DFT results

1. TiHf₃O₈ in P-1: r2SCAN 1D RMS atomic displacement (O, 0 K) 5.3 pm, 1D RMS atomic displacement (O, 300 K) 7.2 pm, 1D RMS atomic displacement (Ti, 0 K) 3.8 pm, 1D RMS atomic displacement (Ti, 300 K) 6.3 pm, 1D RMS atomic displacement (Hf, 0 K) 2.6 pm, 1D RMS atomic displacement (Hf, 300 K) 5.3 pm
2. Lu4Hf3O12 in P-1: r2SCAN 1D RMS atomic displacement (O, 0 K) 5.3 pm, 1D RMS atomic displacement (O, 300 K) 7.5 pm, 1D RMS atomic displacement (Lu, 0 K) 2.9 pm, 1D RMS atomic displacement (Lu, 300 K) 6.3 pm, 1D RMS atomic displacement (Hf, 0 K) 2.7 pm, 1D RMS atomic displacement (Hf, 300 K) 5.8 pm